DFT results

Q: What does r2SCAN+rVV10 give for Y3SbAs2 in Immm?
A: The shear modulus G is 51.0 GPa, the modulus of elasticity is 125 GPa, the negative ratio of transverse to axial strain is 0.23, the ρ is 5.70 g cm⁻³, the modulus of hydrostatic compression is 76.2 GPa and the universal elastic anisotropy index is 0.69.

Q: What does r²SCAN give for TaNi2Ir in Amm2?
A: The shear modulus G is 117 GPa, the modulus of elasticity is 308 GPa, the negative ratio of transverse to axial strain is 0.31, the ρ is 15.5 g cm⁻³, the modulus of hydrostatic compression is 276 GPa and the universal elastic anisotropy index is 0.25.

Q: What does r²SCAN give for Ni4GaSb12 in Im-3?
A: The shear modulus G is 33.5 GPa, the modulus of elasticity is 88.2 GPa, the negative ratio of transverse to axial strain is 0.32, the ρ is 7.47 g cm⁻³, the modulus of hydrostatic compression is 79.7 GPa and the universal elastic anisotropy index is 0.48.

Q: What does r2SCAN+rVV10 give for AuAsTe in Cm?
A: The shear modulus G is 13.3 GPa, the modulus of elasticity is 36.0 GPa, the negative ratio of transverse to axial strain is 0.35, the ρ is 9.05 g cm⁻³, the modulus of hydrostatic compression is 38.9 GPa and the universal elastic anisotropy index is 8.7.